Computed values

HSE06 run on Al6P5As (space group C222), +0.8% uniaxial strain along [010] finished: computed smallest direct gap = 2.203 eV
DD-r²SCANH run on zinc-blende BeSe (space group F-43m), +1.5% biaxial strain in the (001) plane finished: computed smallest direct gap = 5.712 eV; vs experimental value: unstrained BeSe (zincblende, F-43m): smallest direct gap 5.5 eV (direct gap at zone centre)